First-principles data

Task: estimate the GFN1-xTB (tight binding) result for W7Mo (Pm-3).
Answer: unit cell volume 143.2 Å³ and number of atoms in the cell 8

Q: What does r2SCAN+D4 give for trigonal Bi4GeTe4 (P-3m1, #164)?
A: The unit cell volume (Z = 1) is 299.7 Å³.

Q: What does MACE-MPA-0 (machine-learned potential) give for CaTiO2Se (P4/mmm)?
A: The unit cell volume is 79.79 Å³ and the number of atoms in the cell is 5.

Q: What does GGA-PBEsol give for monoclinic ordered Sn0.5Ge0.5Te (Pm, #6)?
A: The unit cell volume is 116.5 Å³, the number of atoms in the cell is 4 and the volume per atom is 29.13 Å³.

Task: estimate the r²SCAN result for monoclinic Ag2CdSiSeS3 (Cm, #8).
Answer: unit cell volume (Z = 2) 368.6 Å³ and volume per atom 23.04 Å³

Q: What does r²SCAN give for YNi2Zn9 (I41/amd)?
A: The unit cell volume is 693.6 Å³, the number of formula units Z is 4 and the volume per atom is 14.45 Å³.

Q: What does PET-OMat-S (machine-learned potential) give for trigonal CaMg2Sb2 (P-3m1, #164)?
A: The unit cell volume (Z = 1) is 144.4 Å³.

Task: estimate the r2SCAN+SOC result for tetragonal WAg2Cu (I4/mmm, #139).
Answer: unit cell volume 122.7 Å³, number of atoms in the cell 8 and volume per atom 15.34 Å³